- monoclinic YbMnF7 (P21): r2SCAN+U net magnetic moment 0.22 μB per atom
- hcp palladium (P63/mmc): r2SCAN net magnetic moment 0.42 μB per atom
- monoclinic Mg(BF4)F (C2/c): r2SCAN net magnetic moment 0.00 μB per atom
- Ni2P (P-62m): r2SCAN net magnetic moment 0.00 μB per atom
- monoclinic Mg3HfMn2N6 (C2/m): r2SCAN (remark: not the ground state) net magnetic moment 0.50 μB per atom
- trigonal Pu3I7Br (P3m1): r2SCAN+rVV10 net magnetic moment 0.00 μB per atom
- tetragonal FePd6Au (P4/mmm): r2SCAN net magnetic moment 0.66 μB per atom
- hexagonal AlMo3O6 (P63/m): r2SCAN net magnetic moment 0.00 μB per atom